Calculated properties

formula	space group	method	remark	result
rhombohedral RbYO₂	No. 166	r2SCAN meta-GGA	without LO-TO splitting	highest zone-center phonon 476 cm⁻¹
Pt3Cd	Cmmm	r2SCAN meta-GGA	-	resistivity times mean free path along worst axis 9.22 ×10⁻¹⁶ Ω m²